[r2SCAN] orthorhombic Cr2MnRu [#47]: magnetisation = 0.67 T, spin polarisation at Fermi level = 86 %
[r2SCAN] orthorhombic HfP2S2Zr [#44]: elastic constant (C44) = 73.1 GPa, elastic constant (C55) = 84.7 GPa, elastic constant (C66) = 64.3 GPa
[r2SCAN] RbDy(SO4)2 [Pnna], at 300 K: median speed (heat carriers along the worst direction) = 1.2 km/s, median lifetime (heat carriers along the worst direction) = 10 ps
[r2SCAN] orthorhombic AuNbPd2 [#59]: mean interband ε2 from 800 to 2500 nm = 25
[r²SCAN+rVV10] triclinic C28H18Cl6 [#2]: bulk modulus = 12 GPa
[PBEsol] Mg2Cd3ZnSe6 [P2/m]: volume = 21.4 Å³ per atom
[r2SCAN] tetragonal AlPt7Si2 [#139]: energy of formation = -0.75 eV per atom
[r2SCAN] cubic CSc3Sn [#221], Pd as a dilute alloying solute (remark: it replaces Sn; with a chemical potential of -2.75 eV for the replaced atom): heat of solution from its element = -2.06 eV
[r2SCAN] cubic AuPdSc2 [#225]: mean Bader charge (Sc) = 1.63 e, mean Bader charge (Pd) = -1.48 e, mean Bader charge (Au) = -1.79 e
[PBEsol+DMFT] cubic HfMgNi4 [#216]: largest lasting moment of a d shell in the paramagnet = 0.070 μB, largest instantaneous moment of a d shell = 1.004 μB, mass enhancement of the quasiparticles = 1.354
[r2SCAN] HoPdIn [P-62m], (10-10) surface, ending in half a plane of HoPdIn over In: work function = 3.91 eV
[LDA] cubic Cu4PdTa [#216]: energy of formation = -0.12 eV per atom